{"compound": "tetragonal RbCrF3 perovskite", "space_group": "I4/mcm", "method": "PET-OMat, quasi-harmonic to first order (on a structure that the potential relaxed and DFT didn't)", "average linear thermal expansion coefficient at 300 K (machine-learning potential) [ppm/K]": 39.3, "linear thermal expansion coefficient along the a axis at 300 K from a machine-learning potential [ppm/K]": 58.2, "coefficient of thermal expansion in the b direction at 300 K calculated with a machine learning interatomic potential [ppm/K]": 58.2, "axial thermal expansivity (1/c)(dc/dT) at 300 K from an ML potential [ppm/K]": 1.6}